Simulation summary

- AlIn5N4P2 [P3m1]: PET-OMAD-S (machine-learned potential) conventional cell volume 209.5 Å³, number of formula units Z 1
- MnCmGeO5 [P-1]: r²SCAN+U conventional cell volume 197.1 Å³, number of atoms in the cell 16
- GeNi2Ru2Si3Sr2 [C2]: r2SCAN conventional cell volume 355.7 Å³, number of formula units Z 2
- Mn4VFeSi2N2 [I422]: PET-OMat-S (machine-learned potential) conventional cell volume 209.6 Å³, number of atoms in the cell 20